DFT results

hexagonal NbSe2 (0001) on a hexagonal Pm (0001) substrate by r2SCAN+rVV10 -> work of separation per unit area 2.88 J/m², minimum distance across the interface d_min 2.92 Å, ΔΦ (NbSe2 relative to Pm) 2.47 eV
orthorhombic Cu3Sn (001) on a hexagonal LaZn5 (10-10) substrate by r2SCAN+rVV10 -> work of separation per unit area 2.73 J/m², minimum distance across the interface d_min 2.33 Å, ΔΦ (Cu3Sn relative to LaZn5) 0.615 eV
tetragonal ZnGeP2 (101) on a tetragonal CuGaS2 (101) substrate, fit 2 by r2SCAN+rVV10 -> work of separation per unit interface area 1.25 J/m², closest atomic contact across the interface 2.18 Å
anti-Ruddlesden–Popper Ca4Bi2O (001) on a cubic K2PtCl6 (100) substrate by r2SCAN+rVV10 -> work of separation per unit area 0.308 J/m², minimum distance across the interface d_min 2.73 Å, interface dipole barrier 0.0983 eV
CsCl-type HoHg (110) on a rhombohedral RbLaS2 (10-14) substrate by r2SCAN+rVV10 (remark: this method failed a lab check: work of separation) -> work of separation per unit area 0.76 J/m²
trigonal TiSe2 (0001) on a wurtz-stannite AgCd2GaS4 (110) substrate by r2SCAN+rVV10 (remark: this method failed a lab check: work of separation) -> work of separation per unit area 0.24 J/m²
rhombohedral CaMgC2O6 (21-34) on an orthorhombic InS (010) substrate by r2SCAN+rVV10 -> work of separation per unit area 0.681 J/m², minimum distance across the interface d_min 2.17 Å, interface dipole barrier -0.322 eV
cubic LiCl (100) on a stannite Ag2ZnSnS4 (001) substrate, fit 2 by r2SCAN+rVV10 -> work of separation per unit area 0.281 J/m², minimum distance across the interface d_min 2.84 Å, interface dipole barrier -0.658 eV
cubic LaSe (100) on a trigonal SrMg2N2 (0001) substrate by r2SCAN+rVV10 (remark: this method failed a lab check: work of separation) -> work of separation per unit area 0.766 J/m²
Fm-3m Ag(110) on Pna21 LiB3O5(100) by r2SCAN+rVV10 (remark: this method failed a lab check: work of separation) -> work of separation per unit area 0.504 J/m²
Al(111) on LiCl(110) (rock salt structure) by r2SCAN+rVV10 (remark: this method failed a lab check: a work of adhesion's change between two substrates) -> interface separation energy 0.33 J/m², interfacial work of adhesion (bounded above by 2γ of the metal) 0.33 J/m², wetting angle 133 degrees
Zr-terminated CaZrO3 (010) (orthorhombic perovskite structure)–Bi (0001) interface by r2SCAN+rVV10 (remark: this method failed a lab check: a work of adhesion's change between two substrates) -> interface separation energy 0.420 J/m², interfacial work of adhesion (bounded above by 2γ of the metal) 0.415 J/m², wetting angle 70.4 degrees